Calculated properties

r2SCAN+rVV10 run on amorphous Al75Si25 oxide (remark: a learned potential made the glass) finished: vibrational entropy at 300 K = 1.58 k_B per atom, zero-point energy = 94.9 meV/atom
r2SCAN+rVV10 run on Zn0.74Si0.14In0.12O1.2 glass (remark: a learned potential made the glass) finished: vibrational entropy at 300 K = 2.62 k_B per atom, zero-point energy = 66.3 meV/atom
r2SCAN+rVV10 run on Hf0.83Al0.17O1.915 glass (remark: a learned potential made the glass) finished: vibrational entropy at 300 K = 2.30 k_B per atom, zero-point energy = 71.2 meV/atom
r2SCAN+rVV10 run on Zr0.54Ta0.27Hf0.19O2.135 glass (remark: a learned potential made the glass) finished: vibrational entropy at 300 K = 2.31 k_B per atom, zero-point energy = 69.4 meV/atom
r2SCAN+rVV10 run on In9S10Sb27Se54 glass (remark: a learned potential made the glass) finished: vibrational entropy at 300 K = 5.15 k_B per atom, zero-point energy = 24.0 meV/atom
r2SCAN+rVV10 run on amorphous Si68B32 oxynitride with 50% N (remark: a learned potential made the glass) finished: vibrational entropy at 300 K = 1.35 k_B per atom, zero-point energy = 117 meV/atom
r2SCAN run on amorphous Co60P25Zr15 (remark: a learned potential made the glass) finished: vibrational entropy at 300 K = 3.36 k_B per atom, zero-point energy = 41.2 meV/atom
r2SCAN+rVV10 run on In0.78Al0.13Si0.09O1.545 glass (remark: a learned potential made the glass) finished: vibrational entropy at 300 K = 2.48 k_B per atom, zero-point energy = 68.3 meV/atom
r2SCAN+rVV10 run on La0.6Ti0.35Si0.05O1.7 glass (remark: a learned potential made the glass) finished: vibrational entropy at 300 K = 2.68 k_B per atom, zero-point energy = 62.4 meV/atom
r2SCAN+rVV10 run on Si0.57Al0.43OxNy glass (N/(N+O) = 0.1) (remark: a learned potential made the glass) finished: vibrational entropy at 300 K = 1.60 k_B per atom, zero-point energy = 99.9 meV/atom
r2SCAN+rVV10 run on Si0.9O0.1 glass (mass density 2.385 g cm⁻³) (remark: a learned potential made the glass) finished: vibrational entropy at 300 K = 2.41 k_B per atom, zero-point energy = 64.1 meV/atom
r2SCAN+rVV10 run on Sn0.65Si0.25In0.1O1.95 glass (remark: a learned potential made the glass) finished: vibrational entropy at 300 K = 2.23 k_B per atom, zero-point energy = 77.0 meV/atom
r2SCAN+rVV10 run on amorphous Sb41Se59 (remark: a learned potential made the glass) finished: vibrational entropy at 300 K = 5.45 k_B per atom, zero-point energy = 21.5 meV/atom
r2SCAN+rVV10 run on Ge17Se38Te45 glass (remark: a learned potential made the glass) finished: vibrational entropy at 300 K = 5.48 k_B per atom, zero-point energy = 22.7 meV/atom
r2SCAN run on glassy B30Co55W15 (remark: a learned potential made the glass) finished: vibrational entropy at 300 K = 2.86 k_B per atom, zero-point energy = 54.2 meV/atom
r2SCAN+rVV10 run on La0.53Hf0.47O1.735 glass (remark: a learned potential made the glass) finished: vibrational entropy at 300 K = 2.86 k_B per atom, zero-point energy = 57.4 meV/atom
r2SCAN run on glassy B12Ca32Cu56 (remark: a learned potential made the glass) finished: vibrational entropy at 300 K = 4.16 k_B per atom, zero-point energy = 34.4 meV/atom
r2SCAN+rVV10 run on Al0.88Si0.12OxNy glass (N/(N+O) = 0.16) (remark: a learned potential made the glass) finished: vibrational entropy at 300 K = 1.53 k_B per atom, zero-point energy = 94.0 meV/atom
r2SCAN+rVV10 run on amorphous Hf49Ti29Al22 oxide (remark: a learned potential made the glass) finished: vibrational entropy at 300 K = 2.14 k_B per atom, zero-point energy = 74.6 meV/atom
r2SCAN+rVV10 run on La0.63Al0.19Hf0.09Y0.09OxNy glass (N/(N+O) = 0.32) (remark: a learned potential made the glass) finished: vibrational entropy at 300 K = 2.89 k_B per atom, zero-point energy = 57.9 meV/atom
r2SCAN run on glassy Co0.8B0.1Si0.1 (remark: a learned potential made the glass; some cells are partly ordered) finished: vibrational entropy at 300 K = 3.19 k_B per atom, zero-point energy = 44.7 meV/atom
r2SCAN+rVV10 run on Hf0.93La0.07OxNy glass (N/(N+O) = 0.35) (remark: a learned potential made the glass) finished: vibrational entropy at 300 K = 2.55 k_B per atom, zero-point energy = 66.2 meV/atom
r2SCAN+rVV10 run on Ge0.5Se0.3Te0.2 glass (remark: a learned potential made the glass) finished: vibrational entropy at 300 K = 5.05 k_B per atom, zero-point energy = 24.6 meV/atom
r2SCAN+rVV10 run on In0.51Zn0.49O1.255 glass (remark: a learned potential made the glass) finished: vibrational entropy at 300 K = 2.80 k_B per atom, zero-point energy = 58.1 meV/atom
r2SCAN+rVV10 run on Hf0.36Si0.26Nb0.23Y0.15O2.04 glass (remark: a learned potential made the glass) finished: vibrational entropy at 300 K = 2.23 k_B per atom, zero-point energy = 77.4 meV/atom
r2SCAN+rVV10 run on Hf0.46Zr0.34Mg0.12Sr0.08OxNy glass (N/(N+O) = 0.06) (remark: a learned potential made the glass) finished: vibrational entropy at 300 K = 2.41 k_B per atom, zero-point energy = 66.6 meV/atom
r2SCAN+rVV10 run on Si0.86Ca0.14OxNy glass (N/(N+O) = 0.25) (remark: a learned potential made the glass) finished: vibrational entropy at 300 K = 1.65 k_B per atom, zero-point energy = 102 meV/atom
r2SCAN+rVV10 run on Ge44Se13Si23Te20 glass (remark: a learned potential made the glass) finished: vibrational entropy at 300 K = 4.28 k_B per atom, zero-point energy = 33.8 meV/atom
r2SCAN+rVV10 run on Zn0.58Sn0.3Ga0.12O1.36 glass (remark: a learned potential made the glass) finished: vibrational entropy at 300 K = 2.62 k_B per atom, zero-point energy = 63.0 meV/atom
r2SCAN+rVV10 run on Ge50S30Sb14Si6 glass (remark: a learned potential made the glass) finished: vibrational entropy at 300 K = 4.07 k_B per atom, zero-point energy = 35.7 meV/atom
r2SCAN+rVV10 run on Ge32P12S38Te18 glass (remark: a learned potential made the glass) finished: vibrational entropy at 300 K = 4.19 k_B per atom, zero-point energy = 36.2 meV/atom
r2SCAN+rVV10 run on amorphous Si50K30P12Na8 oxide (remark: a learned potential made the glass) finished: vibrational entropy at 300 K = 2.30 k_B per atom, zero-point energy = 89.1 meV/atom